Computed values

* VOSe in Pmn2_1: PBEsol cell volume 87.18 Å³, number of atoms in the cell 6
* rubidium mercury bismuth bromide RbHgBiBr6 in P312: r2SCAN cell volume 353.5 Å³, number of atoms in the cell 9, volume per atom 39.27 Å³